{"formula": "Tl2InVBr6", "sg": "P-1", "xc": "r2SCAN+U+rVV10", "energy offset ΔE to the next same-spin valence band [eV]": 0.00}